DFT results

Hf2Zn(001) surface (No. 139) by r2SCAN meta-GGA (remark: on the Hf side of (001), with the saddle 0.25 eV below the gas) → activation barrier Ea for dissociative adsorption of H2(g) calculated with the r2SCAN functional 0 eV
Sc4Ir3Tl2(001) surface (No. 139) by r2SCAN meta-GGA (remark: on (001), nearest to Tl) → activation barrier Ea for dissociative adsorption of H2(g) calculated with the r2SCAN functional 1.13 eV, r2SCAN TS energy for H2 dissociation relative to the gas-phase molecule and clean surface 1.13 eV, adsorption energy ΔE_ads of H2 dissociated into neighboring fragments, calculated with r2SCAN 0.66 eV
Mg2Pd5Tl(201) surface (No. 55) by the study of a molecule's splitting in DFT (r2SCAN, on a path from the gas that only a learned potential relaxed) (remark: on (201)) → activation barrier Ea for dissociative adsorption of H2(g) calculated with the r2SCAN functional 0 eV
BaSr2SiO5(101) surface (No. 140) by r2SCAN meta-GGA (remark: on (101), with the saddle 0.09 eV below the gas) → activation barrier Ea for dissociative adsorption of H2(g) calculated with the r2SCAN functional 0 eV
ZrGe2Si (Cmcm), (010) surface by r2SCAN meta-GGA (remark: on (010), next to Ge) → activation barrier Ea for dissociative adsorption of H2(g) calculated with the r2SCAN functional 0.45 eV, r2SCAN TS energy for H2 dissociation relative to the gas-phase molecule and clean surface 0.45 eV, adsorption energy ΔE_ads of H2 dissociated into neighboring fragments, calculated with r2SCAN -0.42 eV